Li6TeO6 (space group R-3, rhombohedral) by r²SCAN → shortest Te–O distance 1.93 Å, shortest Li–O distance 1.94 Å
Sn2MgS4 (space group Fd-3m, cubic) by r²SCAN → minimum plasma frequency over polarization directions 3.24 eV, middle principal plasma frequency normalised by the highest 1, fraction of incident solar radiation absorbed by a flat surface 67 %, daylight transmittance at a film thickness of 10 nm 77 %, Q_LSP (−ε′/ε″) at 633 nm 0.00, R at 633 nm 20 %